SnTl3Ca4 (P4/mmm) was studied in DFT (r2SCAN), where its permittivity at 633 nm (ε1) equals -11 and its permittivity at 633 nm (ε2) equals 6.3.

Pt5TlSi (P4/mmm) was studied in DFT (r2SCAN), where its permittivity at 633 nm (ε2) equals 28.

Within DFT (r2SCAN), MgTi2W (P4/mmm) is found to have a permittivity at 633 nm (ε1) of 1.9 and a permittivity at 633 nm (ε2) of 23.

Within DFT (r2SCAN), CuVSb (P4/nmm) is found to have a permittivity at 633 nm (ε1) of 7.2 and a permittivity at 633 nm (ε2) of 18.